First-principles data

HSE run on Ca2SiO4 [P21/c], (010) surface, ending in Ca over O, O, Ca and O, from the bulk band edges finished: conduction band minimum below the vacuum level = -0.70 eV
r²SCAN run on AsBaFMn [P4/nmm], (101) facet, terminated by As over MnF, from the bulk band edges finished: conduction band minimum below the vacuum level = 2.93 eV
r²SCAN run on GeIn7IrO8 [F-43m], (110) facet, terminated by half a plane of In4O2 over O, from the bulk band edges finished: conduction band minimum below the vacuum level = 4.07 eV
r²SCAN run on S2TeZn3 [P6_3mc], (10-10) facet, film thickness 3.4 Å finished: conduction band minimum below the vacuum level = 3.46 eV
HSE run on Sn2Se3 [Pnma], (001) surface, ending in Se over Sn, from the bulk band edges finished: conduction band minimum below the vacuum level = 4.68 eV
rev-vdW-DF2 run on PdPt2Se6 [P-31m], free-standing 2D crystal, number of layers: 1 finished: conduction band minimum below the vacuum level = 4.78 eV
r²SCAN run on double perovskite Ca3O6W, (001) facet, terminated by O over Ca, from the bulk band edges finished: conduction band minimum below the vacuum level = 1.69 eV
HSE run on trigonal I3Sb, (0001) facet, terminated by 3 I over 2 Sb, from the bulk band edges finished: conduction band minimum below the vacuum level = 3.78 eV
r²SCAN run on PRhS [Pca2_1], (100) facet, terminated by PS over Rh, from the bulk band edges finished: conduction band minimum below the vacuum level = 4.30 eV
HSE run on Al2As2Cs2O7 [Imm2], (010) facet, terminated by half a plane of Cs2O over AlO, from the bulk band edges finished: conduction band minimum below the vacuum level = 0.19 eV
HSE run on C10H14CdN4O4 [P-1], (021) facet, terminated by N over H, from the bulk band edges finished: conduction band minimum below the vacuum level = 1.33 eV
HSE run on SrCu(OH)4·H2O [P2/c], (100) facet, terminated by half a plane of O over H and H, from the bulk band edges finished: conduction band minimum below the vacuum level = 1.85 eV